Calculated properties

| crystal | space group | theory | result | measured |
|---|---|---|---|---|
| AcMg2 | No. 194 | DFT-r2SCAN | ρ 4.98 g cm⁻³; formation energy ΔEcp relative to the most competing phases 12 meV atom⁻¹; cohesive energy Ec 2.45 eV atom⁻¹; electronic density of states at the Fermi level N(EF) 1.01 per eV per atom | - |
| CsTl4Br3Cl2 | No. 166 | DFT-r2SCAN | ρ 5.59 g cm⁻³; formation energy ΔEcp relative to the most competing phases 19 meV atom⁻¹; cohesive energy Ec 2.81 eV atom⁻¹ | - |
| AlSeCl | No. 62 | r2SCAN+rVV10 | ρ 3.04 g cm⁻³; formation energy ΔEcp relative to the most competing phases 0 meV atom⁻¹; cohesive energy Ec 3.96 eV atom⁻¹ | AlSeCl (monoclinic, P21/m): density = 2.43 g/cm³ |
| Ga8B9N9Se8 | No. 166 | r2SCAN+rVV10 | ρ 4.19 g cm⁻³; formation energy ΔEcp relative to the most competing phases 4 meV atom⁻¹; cohesive energy Ec 5.35 eV atom⁻¹; electronic density of states at the Fermi level N(EF) 0.00 per eV per atom | - |
| Rb3ZnP2H | No. 8 | DFT-r2SCAN | ρ 2.75 g cm⁻³; cohesive energy Ec 2.26 eV atom⁻¹ | - |
| La4C | No. 157 | DFT-r2SCAN | ρ 6.00 g cm⁻³; cohesive energy Ec 4.73 eV atom⁻¹ | - |
| NpVB4 | No. 55 | DFT-r2SCAN | ρ 9.00 g cm⁻³; formation energy ΔEcp relative to the most competing phases -5 meV atom⁻¹; cohesive energy Ec 6.33 eV atom⁻¹; electronic density of states at the Fermi level N(EF) 0.38 per eV per atom | - |
| Mg5BeN4 | Pm | DFT-r2SCAN | ρ 2.71 g cm⁻³; cohesive energy Ec 4.03 eV atom⁻¹ | - |
| BaO | No. 194 | DFT-r2SCAN | ρ 5.12 g cm⁻³; formation energy ΔEcp relative to the most competing phases 42 meV atom⁻¹; cohesive energy Ec 5.16 eV atom⁻¹ | BaO (Fm-3m): cohesive energy = 983 kJ/mol (298 K, standard enthalpy of atomisation); BaO (halite, Fm-3m): density = 6.09 g/cm³ (calculated from molar volume) |
| SrMg2Pd2 | No. 139 | DFT-r2SCAN | ρ 5.01 g cm⁻³; formation energy ΔEcp relative to the most competing phases 150 meV atom⁻¹; cohesive energy Ec 3.14 eV atom⁻¹; electronic density of states at the Fermi level N(EF) 0.37 per eV per atom | - |
| CsCo2Te2 | No. 139 | r2SCAN+rVV10 | ρ 6.21 g cm⁻³; formation energy ΔEcp relative to the most competing phases 124 meV atom⁻¹; cohesive energy Ec 3.53 eV atom⁻¹; electronic density of states at the Fermi level N(EF) 0.32 per eV per atom | - |
| SrLa3SnSe3 | Pm-3m | r2SCAN+rVV10 | ρ 5.82 g cm⁻³; cohesive energy Ec 5.25 eV atom⁻¹; electronic density of states at the Fermi level N(EF) 0.32 per eV per atom | - |
| RbLi6Se3 | P-3m1 | DFT-r2SCAN | ρ 2.56 g cm⁻³; formation energy ΔEcp relative to the most competing phases 51 meV atom⁻¹; cohesive energy Ec 3.01 eV atom⁻¹; electronic density of states at the Fermi level N(EF) 0.08 per eV per atom | - |
| ThMg2 | No. 194 | DFT-r2SCAN | ρ 5.94 g cm⁻³; formation energy ΔEcp relative to the most competing phases 8 meV atom⁻¹; cohesive energy Ec 3.12 eV atom⁻¹; electronic density of states at the Fermi level N(EF) 0.87 per eV per atom | - |
| FeS | No. 129 | DFT-HSE06 | ρ 3.27 g cm⁻³ | FeS (phase not stated): density = 4740 kg/m³ (293 K) |
| ScSiB3O8 | No. 14 | DFT-r2SCAN | ρ 3.33 g cm⁻³ | - |
| Ir2Si | Fm-3m | DFT-PBE | ρ 15.21 g cm⁻³; formation energy ΔEcp relative to the most competing phases 46 meV atom⁻¹; cohesive energy Ec 6.88 eV atom⁻¹; electronic density of states at the Fermi level N(EF) 0.85 per eV per atom | Ir2Si (Pnma): density = 17.066 g/cm³ (X-ray) |
| BaMn2N2 | No. 119 | DFT-r2SCAN | ρ 5.97 g cm⁻³; formation energy ΔEcp relative to the most competing phases 90 meV atom⁻¹; cohesive energy Ec 4.20 eV atom⁻¹; electronic density of states at the Fermi level N(EF) 0.18 per eV per atom | - |
| LaOS | No. 12 | DFT-r2SCAN | ρ 5.01 g cm⁻³; electronic density of states at the Fermi level N(EF) 0.255 per eV per atom | - |
| Rb2Na9LiO6 | P-4m2 | DFT-r2SCAN | ρ 3.01 g cm⁻³; formation energy ΔEcp relative to the most competing phases 35 meV atom⁻¹; cohesive energy Ec 2.98 eV atom⁻¹ | - |
| BaTi2SnO6 | No. 107 | DFT-r2SCAN | ρ 5.40 g cm⁻³; formation energy ΔEcp relative to the most competing phases 59 meV atom⁻¹; cohesive energy Ec 6.11 eV atom⁻¹ | - |
| NiCoF6 | No. 148 | DFT-r2SCAN | ρ 4.45 g cm⁻³; cohesive energy Ec 3.88 eV atom⁻¹ | - |
| Au2HgIn3 | No. 224 | DFT-r2SCAN | ρ 11.01 g cm⁻³; formation energy ΔEcp relative to the most competing phases 21 meV atom⁻¹; cohesive energy Ec 2.65 eV atom⁻¹; electronic density of states at the Fermi level N(EF) 0.32 per eV per atom | - |
| Rb2HfSe3 | No. 63 | r2SCAN+rVV10 | ρ 4.84 g cm⁻³; formation energy ΔEcp relative to the most competing phases -55 meV atom⁻¹; cohesive energy Ec 4.31 eV atom⁻¹ | - |